Computed values

compound; space group; functional; result
Sr2NF; R-3m; PET-MAD-S 1.6 (machine-learned potential); "unit cell volume (hexagonal axes, 12 atoms) 228.7 Å³; volume per atom 19.06 Å³"
Ga3AlN2P2; P3m1; PET-OMat-S (machine-learned potential); "unit cell volume 128.2 Å³; number of atoms in the cell 8"
cubic perovskite PbZrO3; -; LDA; "unit cell volume 69.64 Å³; number of atoms in the cell 5"
TiNi6As; P4/mmm; MACE-MPA-0 (machine-learned potential); "unit cell volume 93.44 Å³; number of formula units Z 1; volume per atom 11.68 Å³"
ZrHf3C4; Pmmm; HSE06; "unit cell volume 100.8 Å³; number of formula units Z 1"
SrO2; P6_3/mmc; r²SCAN; "unit cell volume 99.54 Å³; number of formula units Z 2"
TaBeB; P-6m2; GGA-PBEsol; "unit cell volume 29.28 Å³; number of atoms in the cell 3; volume per atom 9.760 Å³"
NiMoN2; P-6m2; r²SCAN; unit cell volume (Z = 1) 43.72 Å³
CdZnSeTe; P3m1; r²SCAN; "unit cell volume 115.0 Å³; number of formula units Z 1"
Sc2CdGa2; P4/mbm; r²SCAN; "unit cell volume (10 atoms) 195.9 Å³; volume per atom 19.59 Å³"
GeZrTiO6; P3m1; SevenNet-0 (machine-learned potential); "unit cell volume (Z = 1) 90.81 Å³; volume per atom 10.09 Å³"
Mg3Cd3S3TeSe2; P31m; GGA-PBE; "unit cell volume (12 atoms) 330.0 Å³; volume per atom 27.50 Å³"
Sr2Au2Sn; C2/m; r²SCAN; "unit cell volume (Z = 2) 274.6 Å³; volume per atom 27.46 Å³"
TiRu; Cmmm; SG4; "unit cell volume (Z = 2) 57.26 Å³; volume per atom 14.31 Å³"
Ag4ICl3; I-42m; r2SCAN+rVV10; "unit cell volume 448.6 Å³; number of formula units Z 2; volume per atom 28.04 Å³"
Mg2NBr; R3m; PET-OMat-S (machine-learned potential); unit cell volume (hexagonal axes, Z = 3) 191.7 Å³
CoTeSe; P2_1/c; r²SCAN; unit cell volume (12 atoms) 238.2 Å³
IrB; Cmcm; GGA-PBEsol; "unit cell volume (8 atoms) 81.72 Å³; volume per atom 10.22 Å³"
ordered ZrS0.5Te1.5; P-3m1; rev-vdW-DF2; "unit cell volume 341.9 Å³; number of atoms in the cell 12"
YbTiGe; P4/nmm; r²SCAN; "unit cell volume 126.4 Å³; number of formula units Z 2; volume per atom 21.07 Å³"
Li5Au5Sb; P3m1; r2SCAN+rVV10; "unit cell volume (11 atoms) 180.2 Å³; volume per atom 16.38 Å³"
NbW4; Fmmm; GGA-PBEsol; "unit cell volume 320.1 Å³; number of atoms in the cell 20; volume per atom 16.01 Å³"
ZrTa2C3; C2/c; r²SCAN; "unit cell volume 280.7 Å³; number of formula units Z 4; volume per atom 11.70 Å³"
Co3Pd5; Cmmm; r²SCAN; "unit cell volume 219.7 Å³; number of formula units Z 2"
NaAgSe; P6_3/mmc; GGA-PBEsol; unit cell volume (Z = 2) 131.7 Å³
Ta6MoW4Ru; Imm2; r2SCAN+rVV10; "unit cell volume (Z = 2) 394.6 Å³; volume per atom 16.44 Å³"
CrNb4; I4/m; r²SCAN; unit cell volume (Z = 2) 166.9 Å³
ordered Cs0.5Li0.5F; C2/c; HSE06; "unit cell volume 581.8 Å³; number of atoms in the cell 32"
B2 TaMo; -; GGA-PBE; "unit cell volume 33.82 Å³; number of atoms in the cell 2"
RbWF6; R-3; HSE06; unit cell volume (hexagonal axes, Z = 3) 424.8 Å³
CsIrS2; P-3m1; PET-MAD-S 1.6 (machine-learned potential); unit cell volume (4 atoms) 90.81 Å³
ScRh3Si2; P6/mmm; GGA-PBE; "unit cell volume 93.54 Å³; number of atoms in the cell 6"